{"compound": "Pd7Se2(001)/Pd4Se(100) stack", "method": "r²SCAN+rVV10", "ideal work of separation [J/m2]": 2.91, "minimum interfacial distance [Å]": 2.42, "contact potential difference V_CPD [eV]": 0.244}
{"compound": "Th3AmO8", "space_group": "No. 166", "method": "HSE06", "theoretical smallest direct gap [eV]": 2.44}
{"compound": "ZrCuIn2", "space_group": "No. 123", "method": "r2SCAN", "formation energy [eV/atom]": -0.28}
{"compound": "Zn2TaN3", "space_group": "Cmc21", "system": "interstitial N, in equilibrium with the phases into which the crystal would decompose", "method": "r²SCAN with HSE06 band edges", "E_f(q = +3, E_F = E_VBM) [eV]": 1.40, "E_f(q = +2, E_F = E_VBM) [eV]": 1.33, "E_f(q = +1, E_F = E_VBM) [eV]": 1.87, "E_f(q = 0, E_F = E_VBM) [eV]": 3.25, "E_f(q = -1, E_F = E_VBM) [eV]": 5.51, "E_f(q = -2, E_F = E_VBM) [eV]": 9.24}
{"compound": "CaSn2O5", "space_group": "No. 2", "system": "(001) face, O-terminated, with O and Ca beneath, from the bulk band edges", "method": "HSE06", "surface ionization energy [eV]": 8.04}
{"compound": "Ra2NiSb2", "space_group": "C2/m", "method": "r²SCAN+rVV10", "Ni-site V_zz [×10²¹ V/m²]": 1.92, "asymmetry parameter of the electric field gradient at Ni": 0.87, "magnitude of e²qQ/h at the Ni site [MHz]": 7.53, "highest zero-field quadrupole resonance frequency of the Ni nuclei [MHz]": 4.21}
{"compound": "Pd2HgCu3", "space_group": "No. 123", "method": "r²SCAN+SOC", "average DOS within approximately ±0.2 eV of the Fermi level [states/eV per atom]": 0.277}
{"compound": "Nb4InGaB2", "space_group": "No. 187", "method": "r2SCAN", "n(Nb 4d) per atom summed over filled states": 4.1, "centre of gravity of the occupied Nb 4d states with respect to the Fermi energy [eV]": -2.47, "n(In 5s) per atom summed over filled states": 1.1, "centre of gravity of the occupied In 5s states with respect to the Fermi energy [eV]": -5.46, "n(In 5p) per atom summed over filled states": 2.1, "centre of gravity of the occupied In 5p states with respect to the Fermi energy [eV]": -2.79}
{"compound": "SrPd5Si3", "space_group": "No. 63", "method": "r2SCAN", "plasma frequency ω_p [eV]": 3.45, "√⟨v_F²⟩ [×10⁵ m/s]": 4.76, "interconnect figure of merit ρλ [×10⁻¹⁶ Ω m²]": 20.7, "lowest Drude plasma frequency [eV]": 3.03, "largest principal plasma frequency [eV]": 3.99, "figure of merit ρλ along the optimal transport axis [×10⁻¹⁶ Ω m²]": 16.3}
{"compound": "Pb2Ge3C", "space_group": "No. 8", "system": "on the lattice of Sn2Ge3C", "method": "PET-OMAD-S (machine-learned potential)", "remark": "without LO-TO splitting", "highest phonon wavenumber at q = 0 (without LO–TO splitting) [cm^-1]": 645}
{"compound": "ZrV3O9", "space_group": "No. 9", "method": "r²SCAN+U", "E_hull [meV/atom]": 50, "crystallographic density D_x [g/cc]": 2.92}
{"compound": "HIrSSe", "space_group": "No. 160", "method": "PBEsol", "theoretical lowest direct bandgap [eV]": 1.411}
{"compound": "Ta2Nb2Ru", "space_group": "No. 139", "method": "r2SCAN", "theoretical energy gap including spin-orbit interaction [eV]": 0.00}
{"compound": "Ag2SiO3(001)/B(10-11) stack", "method": "r²SCAN+rVV10", "ideal work of separation [J/m2]": 3.46, "minimum interfacial distance [Å]": 1.41, "dipole-induced potential shift at the interface [eV]": -0.85}
{"compound": "Ta2FeSi2", "space_group": "No. 12", "method": "HSE06", "theoretical band-gap energy [eV]": 0.00}
{"compound": "CoAl4", "space_group": "I4/mmm", "system": "+1.12% shear strain between [110] and [001]", "method": "rSCAN", "theoretical band-gap energy [eV]": 0.00}
{"compound": "LiSmGe", "space_group": "No. 189", "system": "electron transport", "method": "HSE06", "(PF/τ)_max (300 K) [×10¹⁰ W/(m K² s)]": 5.4, "(PF/τ)_max (600 K) [×10¹⁰ W/(m K² s)]": 10, "(PF/τ)_max (900 K) [×10¹⁰ W/(m K² s)]": 15}
{"compound": "TbDy2YN4", "space_group": "No. 10", "method": "r2SCAN", "V/N [A^3/atom]": 14.7}
{"compound": "AgIrF6", "space_group": "R-3", "method": "r2SCAN", "n(Ag 4d) per atom summed over filled states": 9.8, "DOS-weighted average of E − E_VBM over occupied Ag 4d states [eV]": -1.33, "n(Ir 5d) per atom summed over filled states": 6.1, "DOS-weighted average of E − E_VBM over occupied Ir 5d states [eV]": -4.52, "n(F 2p) per atom summed over filled states": 5.5, "DOS-weighted average of E − E_VBM over occupied F 2p states [eV]": -4.64}
{"compound": "K2H2S", "space_group": "C2/c", "method": "PBEsol", "wavenumber of the lowest-lying optical phonon at the Brillouin zone centre (negative if imaginary) [cm^-1]": -106.9, "direction-averaged optical dielectric constant": 3.370, "direction-averaged n(0)": 1.836}
{"compound": "MgSO4·5H2O", "space_group": "P-1", "system": "holes", "method": "r²SCAN with spin–orbit coupling", "remark": "The holes are so heavy that they may hop rather than move in bands, which the calculation assumes", "Seebeck coefficient at 600 K and a carrier concentration of 1e+18 cm⁻³ [uV/K]": 839, "Seebeck coefficient at 600 K and a carrier concentration of 1e+19 cm⁻³ [uV/K]": 641, "Seebeck coefficient at 600 K and a carrier concentration of 1e+20 cm⁻³ [uV/K]": 443, "Seebeck coefficient at 600 K and a carrier concentration of 1e+21 cm⁻³ [uV/K]": 245}
{"compound": "WMo2Fe", "space_group": "No. 35", "method": "r2SCAN", "density of states at the Fermi level with spin-orbit coupling [per eV per atom]": 0.53}
{"compound": "CdZn5S4Se2", "space_group": "No. 156", "method": "r²SCAN+D3(BJ)", "theoretical band-gap energy [eV]": 1.92}
{"compound": "Cd4SeS3", "space_group": "No. 215", "method": "r²SCAN+rVV10", "bulk modulus K [GPa]": 61}
{"compound": "Zr4TeO11", "space_group": "P-1", "system": "temperature: 300", "method": "HSE06", "component of the lattice thermal conductivity tensor along c at room temperature (DFT-HSE06, BTE) [W/mK]": 3.01}
{"compound": "Mg2Ag3", "space_group": "C2/m", "method": "r2SCAN", "reflectance at 450 nm [%]": 71, "reflectance at 550 nm [%]": 63, "reflectance at 633 nm [%]": 71, "reflectance at 650 nm [%]": 77}
{"compound": "Ti2Fe2Zn", "space_group": "No. 71", "method": "r2SCAN", "density of electronic states at ε_F [per eV per atom]": 0.81}
{"compound": "MgIn8Ga6", "space_group": "R-3", "method": "r2SCAN", "density of electronic states at ε_F [per eV per atom]": 0.41}
{"compound": "Ba2Nb5O9", "space_group": "No. 123", "method": "PBEsol+DMFT", "largest long-lived d-shell local moment in the paramagnetic state [μ_B]": 0.160, "largest instantaneous d-shell magnetic moment [μ_B]": 1.552}
{"compound": "Tl2CeSe2Cl2", "space_group": "No. 139", "method": "r²SCAN+rVV10", "Tl-site V_zz [×10²¹ V/m²]": -2.59, "asymmetry parameter of the electric field gradient at Tl": 0.00, "Se-site V_zz [×10²¹ V/m²]": 6.51, "asymmetry parameter of the electric field gradient at Se": 0.44, "Cl-site V_zz [×10²¹ V/m²]": 3.67, "asymmetry parameter of the electric field gradient at Cl": 0.00}
{"compound": "LaYPd5Si2", "space_group": "No. 123", "method": "r2SCAN", "shear modulus [GPa]": 45.5, "Young modulus [GPa]": 122, "Poisson's ratio ν": 0.34, "crystallographic density D_x [g/cc]": 8.48, "bulk modulus [GPa]": 128, "universal anisotropy": 0.23}
{"compound": "ZrPtSi", "space_group": "Pnma", "method": "r²SCAN with spin–orbit coupling", "remark": "The undoped crystal's own electrons and holes change the coefficient by 10 μV/K or more up to 10²¹ per cm³ at 300 K, up to 10²¹ at 600 K and up to 10²¹ at 900 K, and the second set's often at heavier doping and lower temperature too. Those values, of which some even have their sign reversed, hang on the overlap, and on giving electrons and holes the same relaxation time. HSE06 gives these bands no gap", "undoped Seebeck coefficient α at room temperature (scattering rate ∝ DOS) [uV/K]": -37, "undoped Seebeck coefficient α at 600 K (scattering rate ∝ DOS) [uV/K]": -46, "undoped Seebeck coefficient α at 900 K (scattering rate ∝ DOS) [uV/K]": -41}